DFT results

I-42m Cu2CdGeSe4(001) on P63/mmc WSe2(0001) was studied in r2SCAN+rVV10, where its work of separation equals 0.33 J/m², its shortest nearest-neighbour distance across the interface equals 2.65 Å and its interface dipole barrier equals 0.35 eV.
Within r2SCAN+rVV10, P-3m1 La2O2S(0001) on Cmc21 Si2N2O(110) is found to have a work of separation of 2.44 J/m², a shortest nearest-neighbour distance across the interface of 1.64 Å and an interface dipole barrier of -2.11 eV.
tetragonal TeO₂(101) on a trigonal CaSb₂O₆(11-20) substrate was studied in r2SCAN+rVV10, where its work of separation equals 1.29 J/m², its shortest nearest-neighbour distance across the interface equals 1.98 Å and its interface dipole barrier equals -0.59 eV.
Within r2SCAN+rVV10, cubic ZrN(100) on a cubic PdGa(100) substrate is found to have a work of separation of 1.86 J/m², a shortest nearest-neighbour distance across the interface of 2.35 Å and a work function difference (ZrN minus PdGa) of -2.39 eV.
SiO₂(110) [I-42d] on an orthorhombic Si₂CN₄(100) substrate was studied in r2SCAN+rVV10, where its work of separation equals 1.01 J/m², its shortest nearest-neighbour distance across the interface equals 1.62 Å and its interface dipole barrier equals 0.260 eV.
Within r2SCAN+rVV10, cubic Au(111) on a tetragonal Bi₂O₂Se(103) substrate (remark: this method failed a lab check: work of separation) is found to have a work of separation of 0.96 J/m².
orthorhombic Ta₃N₅(110) on a cubic ZnS(100) substrate was studied in r2SCAN+rVV10, where its work of separation equals 1.08 J/m², its shortest nearest-neighbour distance across the interface equals 2.00 Å and its interface dipole barrier equals -0.63 eV.
hexagonal TiSe(10-10) on an InSe(0001) [P6₃/mmc] substrate was studied in r2SCAN+rVV10 (remark: this method failed a lab check: work of separation), where its work of separation equals 0.269 J/m².
rhombohedral Cr₂O₃(01-12) on a trigonal AlPO₄(10-10) substrate, lattice match 2 was studied in r2SCAN+rVV10, where its work of separation equals 1.12 J/m², its shortest nearest-neighbour distance across the interface equals 1.82 Å and its interface dipole barrier equals -1.71 eV.
hexagonal InGaO₃(0001) on a TiO₂(110) [P4₂/mnm] substrate was studied in r2SCAN+rVV10, where its work of separation equals 0.51 J/m², its shortest nearest-neighbour distance across the interface equals 1.88 Å and its interface dipole barrier equals -0.27 eV.
Fm-3m Ag(111) on P212121 As2O5(101) was studied in r2SCAN+rVV10 (remark: this method failed a lab check: work of separation), where its work of separation equals 1.04 J/m².
Within r2SCAN+rVV10, tetragonal ZrO₂(100) on a tetragonal MnO₂(100) substrate is found to have a work of separation of 0.802 J/m², a shortest nearest-neighbour distance across the interface of 2.25 Å and an interface dipole barrier of -1.30 eV.